Calculated properties

Within r²SCAN, Ca4IrO6 (space group #167) is found to have a percentage of solar radiation absorbed by an opaque slab of 85 %, a daylight transmission at 10 nm thickness of 86 % and an interband ε_2 averaged over 800–2500 nm of 1.6.

Within r²SCAN, Ba2InSn2 (space group #12) is found to have a percentage of solar radiation absorbed by an opaque slab of 51 %, a daylight transmission at 10 nm thickness of 21 %, a hyperbolic bandwidth of 0.00 eV and an interband ε_2 averaged over 800–2500 nm of 18.

Within r²SCAN, LaPdScS3 (space group #11) is found to have a percentage of solar radiation absorbed by an opaque slab of 70 %, a daylight transmission at 10 nm thickness of 51 %, a hyperbolic bandwidth of 0.00 eV and an interband ε_2 averaged over 800–2500 nm of 3.2.

Within r2SCAN+U, CuCr2WO8 (space group Cmmm) is found to have a percentage of solar radiation absorbed by an opaque slab of 75 %, a daylight transmission at 10 nm thickness of 73 %, a hyperbolic bandwidth of 0.00 eV and an interband ε_2 averaged over 800–2500 nm of 7.6.

Within r²SCAN, ordered Ag2Te0.5Se0.5 (space group #15) is found to have a percentage of solar radiation absorbed by an opaque slab of 63 %, a daylight transmission at 10 nm thickness of 37 %, a hyperbolic bandwidth of 0.00 eV and an interband ε_2 averaged over 800–2500 nm of 6.5.

Within r2SCAN+rVV10, ordered Sr0.5Ca0.5AgBi (space group #164) is found to have a percentage of solar radiation absorbed by an opaque slab of 53 %, a daylight transmission at 10 nm thickness of 14 %, a hyperbolic bandwidth of 0.00 eV and an interband ε_2 averaged over 800–2500 nm of 6.2.

Within r2SCAN+rVV10, ordered SnSe0.5S0.5 (space group #166) is found to have a percentage of solar radiation absorbed by an opaque slab of 44 %, a daylight transmission at 10 nm thickness of 11 %, a hyperbolic bandwidth of 0.00 eV and an interband ε_2 averaged over 800–2500 nm of 19.

Within r²SCAN, Ba7Sn3N2 (space group #65) is found to have a percentage of solar radiation absorbed by an opaque slab of 59 %, a daylight transmission at 10 nm thickness of 35 %, a hyperbolic bandwidth of 0.00 eV and an interband ε_2 averaged over 800–2500 nm of 10.